Calculated properties

Task: estimate the r²SCAN+rVV10 result for C$_{2}$H$_{8}$Li$_{2}$N$_{10}$O$_{3}$ (P$\bar{1}$).
Answer: m*$_{DOS}$,h 15 m0, hole effective density of states (Nv) at 300 K 1.5e+21 cm^-3 and energy spacing of the two uppermost valence bands 0.07 eV

Q: What does r²SCAN+rVV10 give for LiAt·H$_{2}$O (Pmma)?
A: The m*$_{DOS}$,h is 1.9 m0, the hole effective density of states (Nv) at 300 K is 6.7e+19 cm^-3 and the energy spacing of the two uppermost valence bands is 0.00 eV.